formula	symmetry	system	method	band gap Eg used in the calculation (HSE06 including spin–orbit interaction, overlap counted as negative) [eV]
Pb5Bi4Sn2Te11Se2	P-1	temperature: 600, bands: hse06, doping: 19	r2SCAN's bands fitted to HSE06's (with spin-orbit coupling)	0.30